orthorhombic Hg3SeTe3Zn in Pmm2, +2.4% (001) biaxial strain, out-of-plane dimension fixed by PET-OMAD-S (machine-learned potential) (remark: without LO-TO splitting) → highest zone-center phonon frequency 165 cm⁻¹
ZrTaAu in P4/nmm by r²SCAN → states at the Fermi level per eV per atom of its element (Zr 4d) 0.90, states at the Fermi level per eV per atom of its element (Ta 5d) 0.94, states at the Fermi level per eV per atom of its element (Au 5d) 0.076
cubic Cd3Nb in Pm-3m by GGA-PBEsol → lowest optical phonon at the zone centre (negative if imaginary) 108.5 cm⁻¹
Hf2Zn3Al3 in Pmmm by HSE → calculated band gap 0.00 eV
RbHgPdBr5 in C2/c by r2SCAN+rVV10 → energy above hull 73 meV/atom, cohesive energy 2.49 eV/atom, density 5.06 g/cm³, formation energy with spin-orbit coupling -0.809 eV/atom
amorphous Sb52S48 by r2SCAN with HSE06's shift (remark: a learned potential made the glass) → refractive index at 1550 nm 3.621
Na2WCl6 in P21/c by r2SCAN+U+rVV10 shifted to the HSE06 gap → refractive index at long wavelengths 1.94, electronic permittivity 3.75, refractive index at 589 nm 2.02, birefringence at long wavelengths 0.077, birefringence at 589 nm 0.119, onset of direct absorption at 1 per μm 1.83 eV
trigonal Al2B4PSb5 in P3m1 by PET-OMat-S (machine-learned potential) → shear modulus (Hill average) 50.70 GPa, Young's modulus (Hill average) 125.5 GPa, elastic constant C11 144.1 GPa, elastic constant C12 39.79 GPa, elastic constant C13 40.66 GPa, elastic constant C33 195.3 GPa
rhombohedral AuIn3S8Sn2 in R3m by r²SCAN → formation energy -0.52 eV per atom
glassy O71.43Ta28.57 by r2SCAN+rVV10 (remark: a learned potential made the glass) → density 7.66 g/cm³
monoclinic Ga6Sn2Zn in C2/m by r²SCAN → elastic constant (C11) 58.1 GPa, elastic constant (C12) 55.1 GPa, elastic constant (C13) 41.4 GPa, elastic constant (C22) 67.4 GPa, elastic constant (C23) 49.2 GPa, elastic constant (C33) 62.0 GPa
orthorhombic CuS2Y in Pnma, (100) surface, slab thickness = 19.9 Å by GGA-PBEsol → surface energy 0.57 J/m²